Simulation summary

* Sc6PN2S3 (C2/m, No. 12): DFT-r2SCAN C46 -6.9 GPa
* SrTb2O4 (Pnma, No. 62): DFT-r2SCAN rms atomic displacement of strontium per Cartesian direction at 0 K 0.040 Å, rms atomic displacement of terbium per Cartesian direction at 0 K 0.030 Å, rms atomic displacement of oxygen per Cartesian direction at 0 K 0.057 Å
* PtGeAs (Pbca, No. 61): DFT-r2SCAN calculated minimum direct band gap with spin-orbit coupling 0.15 eV
* KIBr2 (R-3m): SevenNet-l3i5 (machine-learned potential) V/N 49.3 A^3/atom
* LaYPd4Sn2 (P-6m2): DFT-r2SCAN plasma energy ħω_p along a 5.4 eV, Drude plasma energy ħω_p in the c direction 3.4 eV
* Bi2CuS4 (Pnma, No. 62): r2SCAN+rVV10 N(E_F) with SOC 0.60 per eV per atom
* PtRuO4 (Cmmm, No. 65): DFT-r2SCAN formation energy -0.92 eV/atom
* La3BiO6 (Cmcm): DFT-r2SCAN V/N 17.7 A^3/atom